DFT results

PBEsol+DMFT predicts that a (100) film of Y2RhNiAl (about 8 Å thick (on the ordered crystal's own axes), with In for the outermost Al) has a coefficient of the T-linear term in the electronic heat capacity of 7.915 mJ/(mol K²). PBEsol+DMFT gives PtNi2Te3Se3 in R3 a coefficient of the T-linear term in the electronic heat capacity of 9.630 mJ/(mol K²). PBEsol+DMFT gives CoCuInSb in P2/m a coefficient of the T-linear term in the electronic heat capacity of 6.532 mJ/(mol K²). PBEsol+DMFT predicts that Ni3In2Te2 in C2/m has a coefficient of the T-linear term in the electronic heat capacity of 7.840 mJ/(mol K²). PBEsol+DMFT predicts that TiIrRhCd in F-43m has a coefficient of the T-linear term in the electronic heat capacity of 1.456 mJ/(mol K²). PBEsol+DMFT gives a (100)-oriented SrMg2Rh2 surface in P4/mbm (3.9 Å slab) a coefficient of the T-linear term in the electronic heat capacity of 4.090 mJ/(mol K²). PBEsol+DMFT predicts that NiCu4In3 in P3m1 has a coefficient of the T-linear term in the electronic heat capacity of 13.232 mJ/(mol K²). PBEsol+DMFT predicts that FeB in P-6m2 (under uniaxial strain of +1.5% in the [1-100] direction) has a coefficient of the T-linear term in the electronic heat capacity of 2.750 mJ/(mol K²). Measurements on unstrained FeB (Pnma) find a Sommerfeld coefficient of 10.33 mJ/(mol K²). PBEsol+DMFT gives TaRu3B in Pm-3m a coefficient of the T-linear term in the electronic heat capacity of 3.745 mJ/(mol K²). PBEsol+DMFT predicts that TiNb2Si2 in P4/mbm (biaxial ε∥ = -2.25%, (001) plane) has a coefficient of the T-linear term in the electronic heat capacity of 3.350 mJ/(mol K²). PBEsol+DMFT gives TiV2WSi2 in Pm a coefficient of the T-linear term in the electronic heat capacity of 12.564 mJ/(mol K²). PBEsol+DMFT gives BaTiH4 in R-3m a coefficient of the T-linear term in the electronic heat capacity of 11.142 mJ/(mol K²). PBEsol+DMFT gives LaRhIn2 in Cmcm a coefficient of the T-linear term in the electronic heat capacity of 4.356 mJ/(mol K²). PBEsol+DMFT gives a (110)-oriented Ta3VW4 surface in P4/mmm (6.7 Å slab) a coefficient of the T-linear term in the electronic heat capacity of 15.336 mJ/(mol K²). PBEsol+DMFT predicts that a (0001)-oriented MgFe6Ge4 surface in R-3m (19.5 Å slab) has a coefficient of the T-linear term in the electronic heat capacity of 284.5 mJ/(mol K²). PBEsol+DMFT predicts that Zr5TiN6 in P-6m2 has a coefficient of the T-linear term in the electronic heat capacity of 7.21 mJ/(mol K²).